DFT results

crystal & symmetry & functional & result \\
\hline
Pt7InSi2 & I4/mmm & r2SCAN meta-GGA & PDOS(EF) of platinum 5d orbitals per eV per atom of Pt 0.23; PDOS(EF) of indium 5s orbitals per eV per atom of In 0.060; PDOS(EF) of indium 5p orbitals per eV per atom of In 0.18; PDOS(EF) of silicon 3p orbitals per eV per atom of Si 0.18 \\
Mn3GeC & Cmcm & r2SCAN meta-GGA & PDOS(EF) of manganese 3d orbitals per eV per atom of Mn 0.48; PDOS(EF) of germanium 4s orbitals per eV per atom of Ge 0.034; PDOS(EF) of germanium 4p orbitals per eV per atom of Ge 0.17; PDOS(EF) of carbon 2p orbitals per eV per atom of C 0.10 \\
TmNi4As2 & P42/mnm & r2SCAN meta-GGA & PDOS(EF) of thulium 5d orbitals per eV per atom of Tm 0.47; PDOS(EF) of nickel 3d orbitals per eV per atom of Ni 0.81; PDOS(EF) of arsenic 4s orbitals per eV per atom of As 0.020; PDOS(EF) of arsenic 4p orbitals per eV per atom of As 0.35 \\
TiIrCuZn & F-43m & r2SCAN meta-GGA & PDOS(EF) of titanium 3d orbitals per eV per atom of Ti 1.18; PDOS(EF) of iridium 5d orbitals per eV per atom of Ir 0.40; PDOS(EF) of copper 3d orbitals per eV per atom of Cu 0.19; PDOS(EF) of zinc 3d orbitals per eV per atom of Zn 0.013 \\